First-principles data

1. Ag2ZnSnS4 (001) (I-42m) on AlP (100) (F-43m): r2SCAN+rVV10 work of separation W_sep 1.71 J m-2, minimum interfacial distance 2.39 Å, interface dipole potential step ΔV -1.31 eV
2. I4/m Ta4N5(001) on P21/c Pt5Se4(001): r2SCAN+rVV10 work of separation W_sep 1.68 J m-2, minimum interfacial distance 2.66 Å, work function difference (film minus the substrate) -2.49 eV
3. Cu2CdGeTe4 (001) (I-42m) on HfS3 (001) (P21/m): r2SCAN+rVV10 work of separation W_sep 0.29 J m-2, minimum interfacial distance 2.34 Å, interface dipole potential step ΔV -0.18 eV
4. BeO (10-10) (P63mc) on TlInSe2 (110) (I4/mcm): r2SCAN+rVV10 work of separation W_sep 0.257 J m-2, minimum interfacial distance 2.97 Å, interface dipole potential step ΔV 0.154 eV
5. Mo (110) in contact with anatase-structured TiO2 (001): r2SCAN+rVV10 (remark: this method failed a lab check: a work of adhesion's change between two substrates) work of separation W_sep 2.18 J m-2, work of adhesion (capped at twice the metal surface energy) 2.18 J m-2, wetting angle 111 deg
6. Tm2O2S (0001) (P-3m1) on HfO2 (111) (Fm-3m): r2SCAN+rVV10 work of separation W_sep 2.35 J m-2, minimum interfacial distance 2.22 Å, interface dipole potential step ΔV -1.01 eV
7. HgCdTe2 (100) (P-4m2) [zincblende (110)] on SrHfO3 (001) (Pnma): r2SCAN+rVV10 work of separation W_sep 0.70 J m-2, minimum interfacial distance 2.20 Å, interface dipole potential step ΔV 0.58 eV
8. In (101) in contact with Co-ended CoSi (111): r2SCAN+rVV10 work of separation W_sep 1.90 J m-2, work of adhesion (capped at twice the metal surface energy) 1.03 J m-2, wetting angle 0 deg, vertical distance across the interface 1.60 Å